Calculated properties

crystal	space group	method	remark	net magnetic moment [μB per formula unit]
AlGePN4	I2_12_12_1, orthorhombic	DFT-r2SCAN	-	0.00
Ga8CoY2	P4/mmm, tetragonal	DFT-r2SCAN	-	0.00
BaCaCoWO6	F-43m	WC	another spin order may be lower	3.00
HfSbTe	Immm	DFT-r2SCAN	-	0.00
Co4Ga2O9	P-3c1	DFT-r2SCAN	-	0.00
wolframite-type ReMnO4	P2/c, monoclinic	DFT-r2SCAN	-	0.00
Ru4MnVSi2	R-3m, rhombohedral	DFT-r2SCAN	-	3.88
VMnLiO4	Cmcm, orthorhombic	DFT-r2SCAN	-	0.00
Li4Cu3Ge2C6	P321	DFT-r2SCAN	-	0.00
Co3RuGe3Si	R3, rhombohedral	DFT-r2SCAN	another spin order may be lower	2.45
NaC3	P-3m1, trigonal	DFT-r2SCAN	-	0.00
CuGaSe2	P-4m2	DFT-r2SCAN	-	0.00
ZnHf3O	Cmcm, orthorhombic	DFT-r2SCAN	-	0.00
PdO	Fm-3m	DFT-r2SCAN	-	0.00
SrSiO3	P212121	r2SCAN+rVV10	-	0.00
CoCaLiF6	Cc, monoclinic	PBE+U	another spin order may be lower	4.00
A15 AuTi3	-	PBE0	-	0.10
LaB6	Pm-3m, cubic	DFT-r2SCAN	-	0.00
Mo2P3O12	P1, triclinic	r2SCAN+U	-	3.00
NiCuAc2O5	Cmmm, orthorhombic	DFT-r2SCAN	-	0.00
GdSb	I4/mmm, tetragonal	DFT-PBEsol	-	0.00
Pt2ThNd2	C2/m, monoclinic	DFT-r2SCAN	4f moments left out	0.53
Li2TcBr6	P-31m	r2SCAN+rVV10	-	0.00
PbCu3TeO7	Pnma	r2SCAN+U	-	0.00
BaGeF6	Fm-3m, cubic	DFT-PBE	-	0.00
NiRh2	P63/mmc	DFT-r2SCAN	-	2.59
Ni3Pd2CoFe2	C2/m, monoclinic	DFT-PBE	another spin order may be lower	10.02
RuBiO5	P-1, triclinic	r2SCAN+rVV10	-	0.20
LiCa2AlGe2	P3m1	DFT-r2SCAN	-	0.00
Nd7Th	Fm-3m	r2SCAN+rVV10	4f moments left out	0.00
BeLaSi	P-6m2, hexagonal	DFT-PBE	-	0.49
CaMgBe4As4	P-3m1	r2SCAN+rVV10	-	0.00